RbKBiNbO6 (Pc) / r²SCAN / volume of the unit cell (Z = 2): 282.4 Å³
ordered CuIn₀.₂₅Ga₀.₂₅Al₀.₅O₂ (P2/m, no. 10) / MACE-MPA-0+D3(BJ) (machine-learned potential) / volume of the unit cell (16 atoms): 181.3 Å³
cubic BZO / PET-OMat-S (machine-learned potential) / volume of the unit cell (Z = 1): 75.94 Å³
AgZnSeH (R3̄m, no. 166) / r²SCAN / volume of the unit cell (hexagonal axes, 24 atoms): 404.3 Å³
Ge₂ZrSnO₆ (Fm3̄m, no. 225) / PBE / volume of the unit cell (Z = 4): 555.9 Å³
Ba₂SbNbS₆ (P3̄m1, no. 164) / PBEsol / volume of the unit cell: 258.5 Å³ / number of formula units Z: 1
In₃Al₂NAs₄ (R3m, no. 160) / PET-OMAD-S (machine-learned potential) / volume of the unit cell (hexagonal axes): 696.2 Å³ / number of atoms in the cell: 30 / volume per atom: 23.21 Å³
CsVOBr₄ (C2, no. 5) / WC / volume of the unit cell (Z = 2): 438.0 Å³
AuCoS₂ (P2/c, no. 13) / r²SCAN / volume of the unit cell (Z = 2): 132.8 Å³ / volume per atom: 16.60 Å³
Li₃AgBr₃I (Cm, no. 8) / HSE06 / volume of the unit cell (Z = 2): 451.4 Å³
L1₁-ordered PtCu / EAM (force field) / volume of the unit cell (hexagonal axes, 6 atoms): 76.86 Å³ / volume per atom: 12.81 Å³
Cs₂NaInBr₃Cl₃ (Fmm2, no. 42) / MACE-MPA-0 (machine-learned potential) / volume of the unit cell (Z = 4): 1356 Å³ / volume per atom: 33.91 Å³